film of hexagonal WN(0001) on orthorhombic BaBr₂(001) by r²SCAN+rVV10 -> shortest distance across 2.69 Å, interface dipole 2.35 eV
film of SiO₂(001) [P4₁2₁2] on cubic SrSe(100) by r²SCAN+rVV10 -> shortest distance across 2.24 Å
film of hexagonal SrAg₅(0001) on tetragonal Ba₂TiSi₂O₈(100) by r²SCAN+rVV10 -> shortest distance across 2.26 Å, interface dipole 0.893 eV
film of cubic ZrN(100) on hexagonal BeO(11-20) by r²SCAN+rVV10 -> shortest distance across 1.89 Å, interface dipole -1.44 eV
film of tetragonal TiSb₂(101) on tetragonal AgAuF₄(110) by r²SCAN+rVV10 -> shortest distance across 1.80 Å, interface dipole -0.90 eV
film of TaN(11-20) [P-62m] on cubic NaBr(100) by r²SCAN+rVV10 -> shortest distance across 3.32 Å
film of cubic LaTe(100) on hexagonal CdSe(11-20) by r²SCAN+rVV10 -> shortest distance across 2.92 Å, interface dipole -1.60 eV
film of AlB2-type YSi₂(10-10) on rock-salt NdN(100) by r²SCAN+rVV10 -> shortest distance across 1.76 Å, interface dipole 1.76 eV
I4/mmm WSi2(001) on P42/mmc PtS(101) by r²SCAN+rVV10 -> shortest distance across 2.21 Å, interface dipole -0.79 eV
film of hexagonal Pt₂Si₃(0001) on fluorite-type HgF₂(111) by r²SCAN+rVV10 -> shortest distance across 1.65 Å, interface dipole -1.50 eV
P4/mmm TiAl(110) on I4/m CsAgO(110) by r²SCAN+rVV10 -> shortest distance across 1.71 Å, interface dipole 2.57 eV
film of TiSi₂(001) [Cmcm] on zircon-type TaBO₄(110) by r²SCAN+rVV10 -> shortest distance across 1.75 Å, interface dipole -0.74 eV
film of hexagonal TiSe(10-10) on tetragonal Sr₄As₂O(001) by r²SCAN+rVV10 -> shortest distance across 2.70 Å, interface dipole 1.55 eV
film of orthorhombic TiSi(210) on hexagonal ZnO(10-10) by r²SCAN+rVV10 -> shortest distance across 1.77 Å, interface dipole -0.0500 eV
film of L10 MnPt(101) on rock-salt MgO(100), fit 2 by r²SCAN+rVV10 -> shortest distance across 2.12 Å, interface dipole 1.81 eV
P41212 Ti5Si4(001) on I4/mmm Ba2HfS4(001) by r²SCAN+rVV10 -> shortest distance across 2.32 Å, interface dipole 0.765 eV
film of hexagonal TaB₂(10-12) on tetragonal FeGa₃(001) by r²SCAN+rVV10 -> shortest distance across 2.05 Å, interface dipole -0.214 eV
Pm-3m HoHg(100) on Fm-3m CaO(100) by r²SCAN+rVV10 -> shortest distance across 2.40 Å, interface dipole 3.04 eV
film of bcc Cr(110) on tetragonal ZrO₂(100) by r²SCAN+rVV10 -> shortest distance across 2.05 Å, interface dipole 2.70 eV
film of tetragonal MgSiAs₂(001) on tetragonal InGaAs₂(001) [zincblende (100)], fit 2 by r²SCAN+rVV10 -> shortest distance across 2.37 Å
film of cubic V₃Si(110) on cubic GaAs(110) by r²SCAN+rVV10 -> shortest distance across 2.35 Å, interface dipole -0.747 eV
film of hexagonal Nb₃Se₄(10-10) on tetragonal SnO₂(110) by r²SCAN+rVV10 -> shortest distance across 2.20 Å, interface dipole -2.49 eV
film of tetragonal NbAs(103) on pyrochlore La₂Zr₂O₇(110) by r²SCAN+rVV10 -> shortest distance across 1.85 Å, interface dipole 1.69 eV
film of rhombohedral Sb(0001) on orthorhombic LaFeO₃(110) by r²SCAN+rVV10 -> shortest distance across 2.14 Å, interface dipole 0.43 eV
P63/mmc La(0001) on P-4m2 HgCdTe2(112) [zincblende (110)] by r²SCAN+rVV10 -> shortest distance across 3.04 Å, interface dipole -0.86 eV
I4/mcm Mo5Ge3(100) on P4/mbm RbAlF4(001) by r²SCAN+rVV10 -> shortest distance across 2.45 Å, interface dipole 2.38 eV
film of cubic Fe(110) on cubic AlSb(110) by r²SCAN+rVV10 -> shortest distance across 2.41 Å, interface dipole 0.527 eV
film of monoclinic CuAl(11-2) on cubic TiPtSn(110) by r²SCAN+rVV10 -> shortest distance across 2.46 Å, interface dipole 0.242 eV
Fm-3m ScSe(100) on Fm-3m KF(100), fit 2 by r²SCAN+rVV10 -> shortest distance across 2.14 Å, interface dipole 3.21 eV
film of hexagonal Hf(10-10) on hexagonal AlN(10-10) by r²SCAN+rVV10 -> shortest distance across 2.06 Å, interface dipole -0.0262 eV
film of tetragonal YB₄(110) on cubic CaF₂(111) by r²SCAN+rVV10 -> shortest distance across 1.49 Å, interface dipole 1.78 eV
Fm-3m Ir(100) on F-43m InP(100) by r²SCAN+rVV10 -> shortest distance across 2.34 Å, interface dipole -0.31 eV